DFT results

According to DFT-r2SCAN, RhGaSn (No. 216) has an average Bader volume of Rh of 20.8 Å3, an average Bader volume of Ga of 15.8 Å3 and an average Bader volume of Sn of 20.2 Å3.
According to r²SCAN with HSE06 band edges, Nb on Ti's site in Ba2HfTiO6 (P4mm) (remark: further charges may be stable) has a PL band width W(300 K) for hole capture by the 0 state of 0.62 eV.
At the DFT-r2SCAN level, Sr2NiZn3Ga4 (No. 115) shows a resistivity–mean free path product along the worst axis of 28.0 ×10⁻¹⁶ Ω m².
According to Boltzmann equation in PET-MAD, on a structure that the potential relaxed and DFT didn't, Ba7Hg2Zn4Hf4O21 (No. 119) (temperature: 300) has an off-diagonal share of the lattice thermal conductivity at room temperature in an MLIP-based BTE calculation of 30.15 %, a Γ_4ph/Γ_total of heat-carrying modes (300 K, BTE, ML potential) of 8.6 %, a Λ at κ_cum/κL = 0.5 (MLP-based phonon BTE, 300 K) of 29.8 nm, a κ_lat (a axis, 300 K, MLIP-BTE) of 1.28 W/m·K, a b-axis lattice thermal conductivity at room temperature (machine-learned interatomic potential, phonon BTE) of 1.28 W/m·K and a lattice thermal conductivity κL in the c direction at room temperature from the phonon BTE with a machine learning interatomic potential of 1.19 W/m·K.
According to DFT-r2SCAN, Ag3CuS2 (No. 88) (-0.8% (001) biaxial strain) has an εzz (z normal to the (001) plane) of 0.785 %.
At the r²SCAN+rVV10 level, La3Bi2Sb (No. 71) (remark: metallic, and in good metals electrons carry most of the heat) shows a bulk/shear modulus ratio of 1.72, a longitudinal wave velocity of 3.61 km/s, a shear sound velocity of 2.07 km/s, an average speed of sound of 2.30 km/s, a Debye temperature TD of 208 K and an amorphous limit of the lattice thermal conductivity of 0.40 W/m·K.
At the r²SCAN shifted to the HSE06 gap+SOC level, Bi2CuTaO6 (No. 14) shows a theoretical absorption threshold measured from the band-gap energy of 0.21 eV, an optical absorption edge at 10 μm⁻¹ (direct transitions only) of 2.98 eV, a direct absorption coefficient at 589 nm of 0.00 per μm and an ideal solar cell efficiency for a 0.5 μm thick absorber with direct absorption only of 12.1 %.
According to DFT-PBEsol, CsTaCl6 (F-43m) has a shear modulus (VRH average) of 2.10 GPa, a Hill-averaged Young's modulus of 5.59 GPa, a C11 of 7.39 GPa, a C12 of 4.72 GPa and a C44 of 2.84 GPa.
At the DFT-PBEsol level, InAl3N2As2 (Cm) shows a wavenumber of the lowest-lying optical phonon at the Brillouin zone centre (negative if imaginary) of 31.47 cm^-1.
At the r²SCAN+SOC level, conduction electrons in Sr3MgPdO6 (No. 167) (remark: The electrons are so heavy that they may hop rather than move in bands, which the calculation assumes) shows a Seebeck coefficient S at room temperature and doping concentration 1e+18 cm⁻³ of -832 uV/K, a Seebeck coefficient S at room temperature and doping concentration 1e+19 cm⁻³ of -633 uV/K, a Seebeck coefficient S at room temperature and doping concentration 1e+20 cm⁻³ of -435 uV/K and a Seebeck coefficient S at room temperature and doping concentration 1e+21 cm⁻³ of -239 uV/K.
At the DFT-r2SCAN level, Ca3In2O6 (I4/mmm) shows an E_form of -2.38 eV atom⁻¹.
According to DFT-r2SCAN, Ta2CoIrSn2 (No. 6) has an energy above the hull (EAH) of 21 meV atom⁻¹, an E_coh of 6.13 eV atom⁻¹, a ρ of 12.66 g/cc and an E_form (SOC) of -0.415 eV atom⁻¹.
At the DFT-r2SCAN level, Hg2Ge2P3Bi (C2) (remark: without LO-TO splitting) shows a highest optical phonon frequency at Γ of 350 cm^-1.
According to PBEsol+DMFT at 600 K with a fixed double counting, paramagnetic, Co4Ga3 (No. 139) (double counting: fixed, bands: pbesol, kelvin: 600) has a paramagnetic DMFT band gap of 0.0 eV, a DFT+DMFT mass enhancement factor of 2.36, a γ_DMFT per f.u. of 50.6 mJ/(mol K²), a largest dynamically screened local magnetic moment along a single axis in the paramagnetic phase (DMFT) of 0.78 μB and a largest equal-time local moment ⟨m_z²⟩^(1/2) from dynamical mean-field theory (DMFT) of 1.56 μB.
According to HSE06+SOC, electrons in SrLa3MgAlO8 (Amm2) has a Seebeck coefficient S at T = 600 K and doping concentration 1e+18 cm⁻³ of -502 uV/K, a Seebeck coefficient S at T = 600 K and doping concentration 1e+19 cm⁻³ of -306 uV/K and a Seebeck coefficient S at T = 600 K and doping concentration 1e+20 cm⁻³ of -130 uV/K.
At the r²SCAN shifted to the HSE06 gap level, FrAu (No. 221) shows a direct absorption coefficient at 589 nm of 6.3 per μm and an ideal solar cell efficiency for a 0.5 μm thick absorber with direct absorption only of 13.2 %.